{"formula": "Sc₅Rh₆Sn", "sg": "Immm", "xc": "r²SCAN", "intraband plasma frequency [eV]": 3.12, "vF,rms [×10⁵ m/s]": 3.82, "bulk resistivity × electron mean free path [×10⁻¹⁶ Ω m²]": 21.0, "ωp,min [eV]": 3.05, "maximum plasma frequency [eV]": 3.16, "resistivity–mean free path product along the best axis [×10⁻¹⁶ Ω m²]": 19.7}
{"formula": "Hf₆NbAl₅", "sg": "Cmmm", "xc": "r²SCAN", "intraband plasma frequency [eV]": 2.64, "vF,rms [×10⁵ m/s]": 3.00, "bulk resistivity × electron mean free path [×10⁻¹⁶ Ω m²]": 22.4, "ωp,min [eV]": 2.39, "maximum plasma frequency [eV]": 2.85, "resistivity–mean free path product along the best axis [×10⁻¹⁶ Ω m²]": 19.6}
{"formula": "Y2Zn17", "sg": "P63/mmc", "xc": "r²SCAN", "intraband plasma frequency [eV]": 4.06, "vF,rms [×10⁵ m/s]": 6.48, "bulk resistivity × electron mean free path [×10⁻¹⁶ Ω m²]": 20.8, "ωp,min [eV]": 3.96, "maximum plasma frequency [eV]": 4.24, "resistivity–mean free path product along the best axis [×10⁻¹⁶ Ω m²]": 19.6}
{"formula": "Ru6Al5As", "sg": "Immm", "xc": "r²SCAN", "intraband plasma frequency [eV]": 5.69, "vF,rms [×10⁵ m/s]": 5.13, "bulk resistivity × electron mean free path [×10⁻¹⁶ Ω m²]": 9.13, "ωp,min [eV]": 4.91, "maximum plasma frequency [eV]": 6.08, "resistivity–mean free path product along the best axis [×10⁻¹⁶ Ω m²]": 8.08}
{"formula": "NiPd₆Zn₂", "sg": "P4₂/mnm", "xc": "r²SCAN", "intraband plasma frequency [eV]": 3.81, "vF,rms [×10⁵ m/s]": 4.47, "bulk resistivity × electron mean free path [×10⁻¹⁶ Ω m²]": 18.3, "ωp,min [eV]": 3.15, "maximum plasma frequency [eV]": 4.10, "resistivity–mean free path product along the best axis [×10⁻¹⁶ Ω m²]": 17.8}
{"formula": "Ba₂ZnGa₇", "sg": "P4̄m2", "xc": "r²SCAN", "intraband plasma frequency [eV]": 3.90, "vF,rms [×10⁵ m/s]": 7.18, "bulk resistivity × electron mean free path [×10⁻¹⁶ Ω m²]": 24.7, "ωp,min [eV]": 2.79, "maximum plasma frequency [eV]": 4.35, "resistivity–mean free path product along the best axis [×10⁻¹⁶ Ω m²]": 20.3}
{"formula": "ScTaPd6", "sg": "P4/mmm", "xc": "r²SCAN", "intraband plasma frequency [eV]": 2.30, "vF,rms [×10⁵ m/s]": 3.69, "bulk resistivity × electron mean free path [×10⁻¹⁶ Ω m²]": 42.5, "ωp,min [eV]": 2.08, "maximum plasma frequency [eV]": 2.40, "resistivity–mean free path product along the best axis [×10⁻¹⁶ Ω m²]": 36.4}
{"formula": "HfTiN", "sg": "Pmn21", "xc": "r²SCAN", "intraband plasma frequency [eV]": 3.68, "vF,rms [×10⁵ m/s]": 4.01, "bulk resistivity × electron mean free path [×10⁻¹⁶ Ω m²]": 15.0, "ωp,min [eV]": 2.88, "maximum plasma frequency [eV]": 4.73, "resistivity–mean free path product along the best axis [×10⁻¹⁶ Ω m²]": 9.16}